DFT results

ZnMn2Ti3(PO4)6 (space group R3); HSE06; total magnetic moment: 10.00 μB/formula unit
RuCoIr (space group I4mm); PBEsol (remark: doubtful; another spin order may be lower); total magnetic moment: 0.86 μB/formula unit